Within r2SCAN, In4 Ni2 Y1 [Pnma] is found to have a plasma frequency ω_p of 4.05 eV, an RMS Fermi velocity of 5.40 ×10⁵ m/s, a λ × ρ_0 of 17.1 ×10⁻¹⁶ Ω m², a lowest plasma frequency ω_p of 2.35 eV, a max. plasma freq. of 5.66 eV and a ρλ product along the best axis of 9.08 ×10⁻¹⁶ Ω m².

Within r2SCAN, Ga1 Ir1 Sr1 [P-6m2] is found to have a plasma frequency ω_p of 4.50 eV, an RMS Fermi velocity of 6.84 ×10⁵ m/s, a λ × ρ_0 of 17.4 ×10⁻¹⁶ Ω m², a lowest plasma frequency ω_p of 3.01 eV, a max. plasma freq. of 5.08 eV and a ρλ product along the best axis of 14.6 ×10⁻¹⁶ Ω m².